Calculated properties

We ran full matrix elements in PBEsol, on HSE06's bands on BaSe2 in C2/c, #15 and found that its hole mobility from full matrix elements is 4 cm²/(V s).
When CuCo3La4 in Pmm2, #25 is calculated with DFT (r2SCAN), the net moment is 0.00 μB/atom.
We ran MS2 on γ-AlTi in P4/mmm, #123 (remark: in its own antiferromagnetic order) and found that its net moment is 0.00 μB/atom.
When InAg2La in Fm-3m, #225 is calculated with DFT (r2SCAN), the energy of formation is -0.40 eV/atom.
When PtB in P-3m1, #164 is calculated with DFT (r2SCAN), the states at Fermi level with spin-orbit coupling is 0.08 per eV per atom and the cohesive energy with spin-orbit coupling is 5.86 eV/atom.
When a sheet of InGaSSe2 (two layers, turned 180°, Se over In) is calculated with DFT (LDA) (remark: doubtful: the k-mesh, or the interpolation on it, may be too coarse), the work function is 4.50 eV.
When Cu2Rb2Si8O19 in P21/m, #11 is calculated with DFT (r2SCAN), the gap slope with pressure is 4.1 meV/GPa, the calculated gap slope with log volume is -0.14 eV, the calculated least direct gap slope with log volume is -0.18 eV, the log moment slope with log volume is -0.01 and the hydrostatic bulk modulus is 32.9 GPa.
We ran r2SCAN+rVV10 on Ba5H4S2 in R-3m, #166 and found that its electrons outside the atoms per formula unit is 0.22.
When AuPt2Rh in R-3m, #166 is calculated with DFT (r2SCAN), the mean interband ε2 from 800 to 2500 nm is 57.
We ran DFT (r2SCAN) on Al4Rh3 in R-3m, #166 and found that its width of hyperbolic range is 0.00 eV and its mean interband ε2 from 800 to 2500 nm is 25.
When Sc on Mg's site in magnesite (MgCO3) in R-3c is calculated with r2SCAN with HSE06 band edges, the transition level above valence band (+1/0) is 5.65 eV, the transition level below conduction band (+1/0) is 1.52 eV, the transition level above valence band (0/-1) is 5.77 eV, the transition level below conduction band (0/-1) is 1.40 eV and the transition level above valence band (-1/-2) is 6.90 eV.
When the Vac_Na defect in ZrRhNaO4 in Imma, #74 (in the growth that favours it most) is calculated with r2SCAN with HSE06 band edges (remark: further charges may be stable), the formation energy with Fermi level at valence band top (charge 0) is 1.78 eV and the formation energy with Fermi level at valence band top (charge -1) is 2.25 eV.